- In4Mo (No. 71): r2SCAN meta-GGA (remark: another spin order may be lower) total spin moment 1.65 μB per formula unit
- GaO2V (No. 12): r2SCAN+U total spin moment 0.00 μB per formula unit